DFT results

## TiAl2SrO6 (P4/mmm, no. 123)
rigid-ion Morse (force field) results
volume of the conventional unit cell: 103.5 Å³
number of atoms in the cell: 10

## WMgCa2O6 (R3, no. 146)
hybrid DFT (HSE06) results
volume of the conventional unit cell (hexagonal axes, 30 atoms): 351.3 Å³

## CuCo (P-6m2, no. 187)
EAM (force field) results
volume of the conventional unit cell (2 atoms): 22.98 Å³
volume per atom: 11.49 Å³

## chalcopyrite InLiTe2 (I-42d, no. 122)
PET-OMat-S (machine-learned potential) results
volume of the conventional unit cell (Z = 4): 546.2 Å³

## Pd3Pt3GeSi2 (P-62m, no. 189)
DFT (r2SCAN) results
volume of the conventional unit cell: 133.5 Å³
number of atoms in the cell: 9

## TiCaAs2 (R-3m, no. 166)
DFT (r2SCAN) results
volume of the conventional unit cell (hexagonal axes, Z = 3): 253.9 Å³

## CuAgSe (P4/nmm, no. 129)
DFT (r2SCAN) results
volume of the conventional unit cell: 105.3 Å³
number of atoms in the cell: 6
volume per atom: 17.55 Å³

## WPtCaO6 (P312, no. 149)
DFT (LDA) results
volume of the conventional unit cell: 111.9 Å³
number of formula units Z: 1

## TaHfN2 (P63/mmc, no. 194)
PET-MAD-S 1.6 (machine-learned potential) results
volume of the conventional unit cell (8 atoms): 88.69 Å³

## In2Cu2AgNi3 (R3m, no. 160)
DFT (PBEsol) results
volume of the conventional unit cell (hexagonal axes, 24 atoms): 328.0 Å³
volume per atom: 13.67 Å³

## Ga6N5P (P31m)
DFT (PBEsol) results
volume of the conventional unit cell (12 atoms): 150.9 Å³

## HgPbS2 (I-42d, no. 122)
PET-MAD-S 1.6 (machine-learned potential) results
volume of the conventional unit cell (16 atoms): 428.3 Å³
volume per atom: 26.77 Å³

## ZnPd6Hf (P4/mmm, no. 123)
hybrid DFT (HSE06) results
volume of the conventional unit cell: 122.5 Å³
number of formula units Z: 1

## Pt3Mo (C2/m, no. 12)
DFT (PBEsol) results
volume of the conventional unit cell: 954.9 Å³
number of formula units Z: 16

## Pd8NbTi (P4/m, no. 83)
HISS results
volume of the conventional unit cell (10 atoms): 149.7 Å³
volume per atom: 14.97 Å³

## SnSi3C2Ge2 (Pmm2, no. 25)
DFT (PBEsol) results
volume of the conventional unit cell: 130.1 Å³
number of formula units Z: 1

## Lu3BiO6 (R-3)
DFT (r2SCAN) results
volume of the conventional unit cell (hexagonal axes, Z = 6): 885.0 Å³

## ordered AlTe0.5Se0.5 (P63mc, no. 186)
PET-MAD-S 1.6+D3(BJ) (machine-learned potential) results
volume of the conventional unit cell (8 atoms): 223.1 Å³

## ordered In0.5Al0.5As0.75Sb0.25 (Amm2, no. 38)
DFT (PBEsol) results
volume of the conventional unit cell: 431.2 Å³
number of atoms in the cell: 16
volume per atom: 26.95 Å³

## BiBrCl2 (P21/c, no. 14)
r2SCAN+D4 results
volume of the conventional unit cell (Z = 4): 449.8 Å³

## Sr2La2O2Te3 (C2/m)
HISS results
volume of the conventional unit cell: 535.9 Å³
number of atoms in the cell: 18

## V2TiLiS4 (P-3m1, no. 164)
DFT (r2SCAN) results
volume of the conventional unit cell: 126.2 Å³
number of atoms in the cell: 8

## TiO2(B) (C2/m)
vdW-DF-cx results
volume of the conventional unit cell (24 atoms): 287.2 Å³

## In3CrO6 (R-3)
r2SCAN+U results
volume of the conventional unit cell (hexagonal axes): 734.4 Å³
number of atoms in the cell: 60

## Rh5La3B3 (Pmm2, no. 25)
DFT (r2SCAN) results
volume of the conventional unit cell (11 atoms): 187.9 Å³

## W4CrFePtCu (Pma2)
DFT (r2SCAN) results
volume of the conventional unit cell (80 atoms): 1169 Å³

## ordered Rb1.5Na0.5OsO4 (P-3m1, no. 164)
DFT (r2SCAN) results
volume of the conventional unit cell: 253.8 Å³
number of atoms in the cell: 14
volume per atom: 18.13 Å³

## NaCl-type InTe
MACE-MPA-0 (machine-learned potential) results
volume of the conventional unit cell: 249.6 Å³
number of formula units Z: 4

## ordered SnS0.5Se0.5 (Pmn21, no. 31)
r2SCAN+rVV10 results
volume of the conventional unit cell: 207.3 Å³
number of atoms in the cell: 8

## ZnPd2Si (P21, no. 4)
DFT (r2SCAN) results
volume of the conventional unit cell (8 atoms): 112.2 Å³

## TiAg2S3 (Cmc21, no. 36)
DFT (PBEsol) results
volume of the conventional unit cell (24 atoms): 499.0 Å³

## ordered Ta0.4Nb0.6C (R-3m, no. 166)
PET-MAD-S 1.6 (machine-learned potential) results
volume of the conventional unit cell (hexagonal axes): 337.6 Å³
number of atoms in the cell: 30
volume per atom: 11.25 Å³